DFT results

CaFe$_{2}$Si$_{2}$ (Fmmm); rVV10; unit-cell volume (20 atoms): 309.9 Å³
In$_{4}$Ga$_{2}$Sb$_{5}$P (C2); r2SCAN; unit-cell volume (Z = 2): 614.0 Å³